DFT results

Calculations on a-AsSbSe (atomic ratio As:Sb:Se = 25:14:61) with r2SCAN+rVV10 (remark: a learned potential made the glass; this method failed its lab check; its conductivities tend to be low) yield a κ_AF(300 K) of 0.150 W m-1 K-1 and a thermal diffusivity D at T = 300 K of 0.113 mm²/s.
Calculations on ScPt5P (P4/mmm) with r2SCAN (remark: metallic, and in good metals electrons carry most of the heat) yield an electronic thermal conductivity κ_e at 300 K estimated using the Wiedemann-Franz law of 45 W m-1 K-1, a B/G of 2.88, a v_l of 4.53 km s⁻¹, a v_t of 2.21 km s⁻¹, a mean sound velocity v_m of 2.48 km s⁻¹, a characteristic Debye temperature Θ of 296 K and an amorphous limit of the lattice thermal conductivity of 0.80 W m-1 K-1.
Calculations on samarium ditelluride (P4/nmm) with r2SCAN+rVV10 yield a volume-normalised absorption cross-section of a small spherical particle in water over 400–700 nm of 11 μm²/μm³ and a volume-normalised absorption cross-section of a small spherical particle in water over 700–1350 nm of 12 μm²/μm³.
Calculations on a defect pair of Y on the Hf site and Sr on the Hf site (YHf–SrHf) in ferroelectric orthorhombic hafnium(IV) oxide with PBE0 (remark: the host may rearrange around Sr_Hf–Y_Hf(+1)) yield a donor level (+/0) above E_v of 1.02 eV.
With r2SCAN+D3(BJ), we obtain for Sc2Sb2Se3Te3 (Cm) a cell parameter a of 19.89 Å, a b-axis lattice constant of 4.063 Å, a unit-cell parameter c of 7.033 Å, a mass per unit volume of 5.609 g/cm³, an avg. NN distance r_NN of 2.815 Å and a conventional unit cell angle β of 96.80 °.
Calculations on the Cu-In-Sn compound Cu10InSn (C2/m) with r2SCAN yield a D(E) averaged from about 0.4 eV below to about 0.4 eV above E_F of 0.271 states/eV per atom and a highest Γ-point phonon frequency of the simulation cell of 235.9 1/cm.
With r2SCAN+SOC, we obtain for RbAgPtCl6 (rubidium silver platinum chloride) (P312) a SOC-induced valence-band spin splitting of 5 meV and a conduction band spin-splitting energy of 4 meV.
Calculations on the Nb-Mn compound Nb3Mn (Immm) with r2SCAN yield a C44 of 55.0 GPa, a C55 of 29.1 GPa and a C66 of 45.5 GPa.
Calculations on Cs2ThU3O12 (cesium thorium uranium oxide) (R-3m) with r2SCAN yield an E_above_hull of 30 meV per atom, a cohesive energy of the solid of 6.47 eV per atom, a mass per unit volume of 6.44 g/cm³ and a DFT+SOC formation energy of -3.298 eV per atom.
With Boltzmann equation in r2SCAN+rVV10, we obtain for Mg3HgPo4 (Pmn2_1) (temperature: 300) a directionally averaged lattice thermal conductivity κ_L at 300 K from the r2SCAN phonon BTE of 0.59 W m-1 K-1, a lattice thermal conductivity along the least conductive direction at 300 K (BTE, r2SCAN) of 0.51 W m-1 K-1, a lattice thermal conductivity anisotropy ratio κ_max/κ_min at 300 K (BTE, r2SCAN) of 1.32, a mean phonon Γ/ω (r2SCAN+vdW, 300 K) of 5.7 % and a coherence fraction κ_C/(κ_P + κ_C) at 300 K from r2SCAN BTE calculations of 17.10 %.
With r2SCAN, we obtain for the Zr-Ni-Rh compound Zr2Ni2Rh (P4/mbm) an EFG V_zz (Zr) of -0.26 ×10²¹ V/m², an asymmetry parameter of the electric field gradient at Zr of 0.17, a magnitude of e²qQ/h at the Zr site of 1.12 MHz, a highest-frequency Zr NQR line of 0.334 MHz, an EFG V_zz (Ni) of 8.05 ×10²¹ V/m² and an asymmetry parameter of the electric field gradient at Ni of 0.36.
Calculations on K2MgH3F (Immm) (at 3 GPa) with r2SCAN yield a softest optical mode frequency at q = 0 (negative if unstable) of 123.1 1/cm, an average high-frequency dielectric constant of 2.669 and an orientationally averaged refractive index in the long-wavelength limit of 1.634.